First-principles data

- LiGa (Fd-3m): DFT (PBEsol) ρ$_{el}$-ph (T = 300 K, lowest-resistivity direction) 37.82 μΩ-cm, electrical resistivity anisotropy ratio (max/min) 1.00, resistivity due to phonon scattering at 77 K, calculated with Ziman's formula 6.38 μΩ-cm, phonon-limited temperature coefficient of resistivity α (300 K) 0.362 % per K, electron momentum relaxation time at 300 K (Drude model) 15.7 fs, plasma frequency (PBEsol) 2.87 eV
- Ru6Ag5Zn2Al2Ge3 (P4/mmm): DFT (PBEsol) ρ$_{el}$-ph (T = 300 K, lowest-resistivity direction) 11.14 μΩ-cm, electrical resistivity anisotropy ratio (max/min) 4.70, resistivity due to phonon scattering at 77 K, calculated with Ziman's formula 2.56 μΩ-cm, phonon-limited temperature coefficient of resistivity α (300 K) 0.358 % per K, electron momentum relaxation time at 300 K (Drude model) 11.8 fs, plasma frequency (PBEsol) 5.23 eV